DFT results

Within r²SCAN, RhPbKO4 [Imma] is found to have an electric field gradient V_zz at Rh of -2.30 ×10²¹ V/m² and a (V_xx − V_yy)/V_zz at the Rh site of 0.45.
Pd8YSr3 [R3m] was studied in r²SCAN, where its electric field gradient V_zz at Y equals -0.19 ×10²¹ V/m² and its (V_xx − V_yy)/V_zz at the Y site equals 0.00.
Within r²SCAN, Al5Ir6Ti [Immm] is found to have an electric field gradient V_zz at Ti of -0.28 ×10²¹ V/m², a (V_xx − V_yy)/V_zz at the Ti site of 0.98, a magnitude of the Ti quadrupole coupling constant of 1.69 MHz and a highest nuclear quadrupole resonance frequency of titanium of 0.325 MHz.
RhLa4Se2S [P2/m] was studied in r2SCAN+rVV10, where its electric field gradient V_zz at Rh equals -13.6 ×10²¹ V/m², its (V_xx − V_yy)/V_zz at the Rh site equals 0.17, its electric field gradient V_zz at S equals 0.83 ×10²¹ V/m², its (V_xx − V_yy)/V_zz at the S site equals 0.29, its magnitude of the S quadrupole coupling constant equals 1.39 MHz and its highest nuclear quadrupole resonance frequency of sulfur equals 0.704 MHz.
Within r²SCAN, Rh3MoMg2 [P4/mmm] is found to have an electric field gradient V_zz at Mg of -0.04 ×10²¹ V/m², a (V_xx − V_yy)/V_zz at the Mg site of 0.00, a magnitude of the Mg quadrupole coupling constant of 0.203 MHz, a highest nuclear quadrupole resonance frequency of magnesium of 0.061 MHz, an electric field gradient V_zz at Mo of 2.00 ×10²¹ V/m² and a (V_xx − V_yy)/V_zz at the Mo site of 0.00.
V12Ga3P [Pmmm] was studied in r²SCAN, where its electric field gradient V_zz at P equals -1.23 ×10²¹ V/m² and its (V_xx − V_yy)/V_zz at the P site equals 0.37.
ScAgGeS3 [Pnma] was studied in r²SCAN, where its electric field gradient V_zz at Ag equals -14.4 ×10²¹ V/m², its (V_xx − V_yy)/V_zz at the Ag site equals 0.17, its electric field gradient V_zz at Sc equals -3.12 ×10²¹ V/m², its (V_xx − V_yy)/V_zz at the Sc site equals 0.80, its magnitude of the Sc quadrupole coupling constant equals 16.6 MHz and its highest nuclear quadrupole resonance frequency of scandium equals 3.32 MHz.
Cu6Ba2P3 [P-62m] was studied in r²SCAN, where its electric field gradient V_zz at Ba equals 1.97 ×10²¹ V/m², its (V_xx − V_yy)/V_zz at the Ba site equals 0.00, its magnitude of the Ba quadrupole coupling constant equals 11.2 MHz, its highest nuclear quadrupole resonance frequency of barium equals 5.61 MHz, its electric field gradient V_zz at P equals 0.72 ×10²¹ V/m² and its (V_xx − V_yy)/V_zz at the P site equals 0.05.
RuYGeSi [P21/m] was studied in r²SCAN, where its electric field gradient V_zz at Y equals 2.36 ×10²¹ V/m², its (V_xx − V_yy)/V_zz at the Y site equals 0.75, its electric field gradient V_zz at Ru equals -3.29 ×10²¹ V/m², its (V_xx − V_yy)/V_zz at the Ru site equals 0.36, its magnitude of the Ru quadrupole coupling constant equals 36.6 MHz and its highest nuclear quadrupole resonance frequency of ruthenium equals 10.7 MHz.
KCdAu3C6N6 [P312] was studied in r²SCAN, where its electric field gradient V_zz at K equals 0.63 ×10²¹ V/m², its (V_xx − V_yy)/V_zz at the K site equals 0.00, its magnitude of the K quadrupole coupling constant equals 0.924 MHz, its highest nuclear quadrupole resonance frequency of potassium equals 0.462 MHz, its electric field gradient V_zz at Cd equals -1.07 ×10²¹ V/m² and its (V_xx − V_yy)/V_zz at the Cd site equals 0.00.
Within r²SCAN, ZrTl2Si3O9 [P63/m] is found to have an electric field gradient V_zz at Si of 3.10 ×10²¹ V/m² and a (V_xx − V_yy)/V_zz at the Si site of 0.84.
PaLiKSe3 [P21/m] was studied in r2SCAN+rVV10, where its electric field gradient V_zz at K equals -0.63 ×10²¹ V/m², its (V_xx − V_yy)/V_zz at the K site equals 0.59, its magnitude of the K quadrupole coupling constant equals 0.924 MHz, its highest nuclear quadrupole resonance frequency of potassium equals 0.488 MHz, its electric field gradient V_zz at Li equals 0.044 ×10²¹ V/m² and its (V_xx − V_yy)/V_zz at the Li site equals 0.68.
Within r²SCAN, LaZn3 [Cmcm] is found to have an electric field gradient V_zz at La of 6.99 ×10²¹ V/m², a (V_xx − V_yy)/V_zz at the La site of 0.64, a magnitude of the La quadrupole coupling constant of 34.8 MHz and a highest nuclear quadrupole resonance frequency of lanthanum of 7.14 MHz.
Al2GaAuYb [I4mm] was studied in r²SCAN, where its electric field gradient V_zz at Ga equals -1.50 ×10²¹ V/m², its (V_xx − V_yy)/V_zz at the Ga site equals 0.00, its magnitude of the Ga quadrupole coupling constant equals 6.22 MHz, its highest nuclear quadrupole resonance frequency of gallium equals 3.11 MHz, its electric field gradient V_zz at Al equals -1.00 ×10²¹ V/m² and its (V_xx − V_yy)/V_zz at the Al site equals 0.65.
SnPtRuMg [Pmmm] was studied in r²SCAN, where its electric field gradient V_zz at Mg equals -1.06 ×10²¹ V/m², its (V_xx − V_yy)/V_zz at the Mg site equals 0.38, its magnitude of the Mg quadrupole coupling constant equals 5.08 MHz, its highest nuclear quadrupole resonance frequency of magnesium equals 1.48 MHz, its electric field gradient V_zz at Ru equals 4.61 ×10²¹ V/m² and its (V_xx − V_yy)/V_zz at the Ru site equals 0.67.
IrLa3As [Cmcm] was studied in r2SCAN+rVV10, where its electric field gradient V_zz at As equals -4.98 ×10²¹ V/m², its (V_xx − V_yy)/V_zz at the As site equals 0.99, its magnitude of the As quadrupole coupling constant equals 37.5 MHz and its highest nuclear quadrupole resonance frequency of arsenic equals 21.6 MHz.
Within r²SCAN, In2Nb2Ti4C [I4/mmm] is found to have an electric field gradient V_zz at C of -0.79 ×10²¹ V/m² and a (V_xx − V_yy)/V_zz at the C site of 0.00.
Sr2Au5Si3 [Ibam] was studied in r²SCAN, where its electric field gradient V_zz at Sr equals 0.91 ×10²¹ V/m², its (V_xx − V_yy)/V_zz at the Sr site equals 0.76, its magnitude of the Sr quadrupole coupling constant equals 6.74 MHz and its highest nuclear quadrupole resonance frequency of strontium equals 1.07 MHz.
Within r²SCAN, Zr3Mn4Ge4 [Immm] is found to have an electric field gradient V_zz at Mn of -2.57 ×10²¹ V/m², a (V_xx − V_yy)/V_zz at the Mn site of 0.51, a magnitude of the Mn quadrupole coupling constant of 20.5 MHz and a highest nuclear quadrupole resonance frequency of manganese of 5.89 MHz.
Zn2Au3Sr3 [Cmcm] was studied in r²SCAN, where its electric field gradient V_zz at Zn equals 3.16 ×10²¹ V/m², its (V_xx − V_yy)/V_zz at the Zn site equals 0.04, its magnitude of the Zn quadrupole coupling constant equals 9.33 MHz and its highest nuclear quadrupole resonance frequency of zinc equals 2.80 MHz.
Within r²SCAN, Ga2Ir3Nb [P4/mmm] is found to have an electric field gradient V_zz at Nb of 0.93 ×10²¹ V/m², a (V_xx − V_yy)/V_zz at the Nb site of 0.00, a magnitude of the Nb quadrupole coupling constant of 7.20 MHz, a highest nuclear quadrupole resonance frequency of niobium of 1.20 MHz, an electric field gradient V_zz at Ga of -1.28 ×10²¹ V/m² and a (V_xx − V_yy)/V_zz at the Ga site of 0.00.
RuAgO3 [R-3c] was studied in r²SCAN, where its electric field gradient V_zz at O equals -4.95 ×10²¹ V/m², its (V_xx − V_yy)/V_zz at the O site equals 0.17, its magnitude of the O quadrupole coupling constant equals 3.06 MHz and its highest nuclear quadrupole resonance frequency of oxygen equals 0.913 MHz.
Within r²SCAN, In2Fe3Y12 [I4/mmm] is found to have an electric field gradient V_zz at In of -11.8 ×10²¹ V/m², a (V_xx − V_yy)/V_zz at the In site of 0.04, a magnitude of the In quadrupole coupling constant of 220 MHz and a highest nuclear quadrupole resonance frequency of indium of 36.6 MHz.
Within r2SCAN+rVV10, USe2Cl2 [C2/m] is found to have an electric field gradient V_zz at Cl of -4.42 ×10²¹ V/m², a (V_xx − V_yy)/V_zz at the Cl site of 0.90, a magnitude of the Cl quadrupole coupling constant of 8.72 MHz and a highest nuclear quadrupole resonance frequency of chlorine of 4.91 MHz.